At the r²SCAN+rVV10 level, K2NdAcTe4 (P2/m) shows a m_h* along a of 0.52 m_0, a hole mass along the b-axis of 0.54 m_0 and an effective hole mass along the ab-plane normal of 2.1 m_0.